## InTi2HfN (P4/mmm, #123)
DFT-r2SCAN results
electrons per atom (filled shells, In 5p): 2.6
band centre from the Fermi level (filled shells, In 5p): -2.83 eV
electrons per atom (filled shells, N 2p): 4.1
band centre from the Fermi level (filled shells, N 2p): -5.49 eV

## scheelite-type rubidium periodate
DFT-r2SCAN results
electrons per atom (filled shells, Rb 4p): 6.0
band centre from the valence band top (filled shells, Rb 4p): -7.17 eV
electrons per atom (filled shells, I 5p): 1.6
band centre from the valence band top (filled shells, I 5p): -4.36 eV
electrons per atom (filled shells, O 2p): 4.9
band centre from the valence band top (filled shells, O 2p): -1.33 eV

## Ga3Bi5Cl12 (R-3c, #167)
r²SCAN+rVV10 results
electrons per atom (filled shells, Bi 6s): 1.9
band centre from the valence band top (filled shells, Bi 6s): -9.46 eV
electrons per atom (filled shells, Bi 6p): 2.6
band centre from the valence band top (filled shells, Bi 6p): -1.36 eV
electrons per atom (filled shells, Ga 4s): 0.9
band centre from the valence band top (filled shells, Ga 4s): -8.74 eV

## Ag3MgCa2 (P6_3/mmc, #194)
DFT-r2SCAN results
electrons per atom (filled shells, Ag 4d): 9.9
band centre from the Fermi level (filled shells, Ag 4d): -4.99 eV

## Ga2Pt4Nb3 (C2/m, #12)
DFT-r2SCAN results
electrons per atom (filled shells, Nb 4d): 4.2
band centre from the Fermi level (filled shells, Nb 4d): -2.94 eV
electrons per atom (filled shells, Pt 5d): 8.9
band centre from the Fermi level (filled shells, Pt 5d): -4.22 eV
electrons per atom (filled shells, Ga 4s): 1.1
band centre from the Fermi level (filled shells, Ga 4s): -8.04 eV

## C4H8Br2CdO4Pb2 (P-1, #2)
r²SCAN+rVV10 results
electrons per atom (filled shells, Br 4p): 5.6
band centre from the valence band top (filled shells, Br 4p): -1.37 eV

## NiPr2BaO5 (Immm, #71)
r²SCAN+U results
electrons per atom (filled shells, O 2p): 5.0
band centre from the valence band top (filled shells, O 2p): -2.07 eV

## Au2Ag3Mg (R32, #155)
DFT-r2SCAN results
electrons per atom (filled shells, Ag 4d): 9.9
band centre from the Fermi level (filled shells, Ag 4d): -4.89 eV
electrons per atom (filled shells, Au 5d): 9.8
band centre from the Fermi level (filled shells, Au 5d): -4.56 eV

## HfGd2S5 (Pnma, #62)
DFT-r2SCAN results
electrons per atom (filled shells, Gd 5d): 1.8
electrons per atom (filled shells, Gd 4f): 7.1
band centre from the valence band top (filled shells, Gd 4f): -4.78 eV
electrons per atom (filled shells, Hf 5d): 2.6
electrons per atom (filled shells, S 3p): 4.7
band centre from the valence band top (filled shells, S 3p): -2.57 eV

## Sn2Pt5Pd (Pbam, #55)
DFT-r2SCAN results
electrons per atom (filled shells, Sn 5p): 2.4
band centre from the Fermi level (filled shells, Sn 5p): -5.30 eV

## ZnAgLaF6 (P4_2nm, #102)
DFT-r2SCAN results
electrons per atom (filled shells, Zn 3d): 10
band centre from the valence band top (filled shells, Zn 3d): -4.16 eV
electrons per atom (filled shells, F 2p): 5.6
band centre from the valence band top (filled shells, F 2p): -3.83 eV

## OsBaF6 (R-3, #148)
DFT-r2SCAN results
electrons per atom (filled shells, Ba 5p): 6.0
band centre from the valence band top (filled shells, Ba 5p): -12.39 eV
electrons per atom (filled shells, Os 5d): 5.4
band centre from the valence band top (filled shells, Os 5d): -4.12 eV
electrons per atom (filled shells, F 2p): 5.6
band centre from the valence band top (filled shells, F 2p): -5.72 eV